First-principles data

According to r2SCAN, ZrSnSb in Fddd has an electric field gradient V_zz at Zr of -5.33 ×10²¹ V/m², an asymmetry parameter of the electric field gradient at Zr of 0.59, a Zr quadrupolar coupling magnitude of 22.7 MHz, a highest zero-field quadrupole resonance frequency of the Zr nuclei of 6.42 MHz, an electric field gradient V_zz at Sn of -35.5 ×10²¹ V/m² and an asymmetry parameter of the electric field gradient at Sn of 0.44.
According to r2SCAN+U, PbGaNpCl6 in P-31c has a ΔE_f of -1.65 eV per atom.
At the r2SCAN+rVV10 level, LiF(100) grown on SrO(100) shows an interfacial work of separation of 0.449 J m⁻², a shortest nearest-neighbour distance across the interface of 1.98 angstrom and an interfacial dipole shift of 0.879 eV.
At the HSE06 level, Ho3ReO7 in C2221 (remark: 4f moments left out) shows a largest sphere-integrated Re moment magnitude of 0.87 μB.
At the r2SCAN level, Nb₆MnIn in Pm3̄ shows a ΔE_f of -0.04 eV per atom.
According to r2SCAN, YSc3 in P-6m2 has an average Bader volume per Y atom of 31.9 Å3 and an average Bader volume per Sc atom of 23.6 Å3.
According to r2SCAN+rVV10, Cs₂NaYSb₂ in Ibam (at 300 K) has a phonon frequency below which 50% of the heat is carried of 25 1/cm and a phonon frequency below which 90% of the heat is carried of 70 1/cm.
At the LDA level, body-centered cubic Rh (remark: doubtful) shows a density of electronic states g(E) within roughly 0.2 eV on either side of the Fermi level of 2.189 states/eV per atom and a largest on-site spin moment of 0.321 μB.
According to r2SCAN, Ca₅CrN₅ in C2/m has a stiffness coefficient c44 of 21.0 GPa, a stiffness coefficient c55 of 33.2 GPa, a stiffness coefficient c66 of 40.9 GPa, a stiffness coefficient c15 of 0.7 GPa, a stiffness coefficient c25 of -3.3 GPa and a stiffness coefficient c35 of 9.4 GPa.
According to r2SCAN, LiGaO2 in Cm has an electron effective mass of 0.59 m_e.
According to rMS-RPBEl, the (11-20) surface of BaSrPtZn in R3m (4.4 Å film) has a density of electronic states g(E) within roughly 0.2 eV on either side of the Fermi level of 0.359 states/eV per atom.
According to HSE06, CsKMg2Bi2 in P4mm has a theoretical minimum vertical gap between the valence and conduction bands of 1.03 eV, a theoretical electronic band gap E_g with SOC included of 0.31 eV and a theoretical lowest direct energy gap with spin–orbit effects of 0.42 eV.